First-principles data

| Crystal | Space group | System | Theory | Remark | Transition level (0/-2) above E_v [eV] | Transition level (0/-2) below E_c [eV] |
|---|---|---|---|---|---|---|
| Al₂Se₃ | No. 9 | point defect Seᵢ | HSE06 | further charges may be stable | 1.72 | 1.17 |